First-principles data

Co1 Cr1 Ti2 (P4/mmm) was studied in r2SCAN meta-GGA, where its L* value equals 78, its redness (a*) equals 0.00, its CIE b* equals 0.00 and its chroma C* equals 0.00.